When monoclinic InGa₂Al₂P₅ (Cm) is calculated with DFT (LDA), the conventional cell volume is 420.1 Å³ and the number of formula units Z is 2.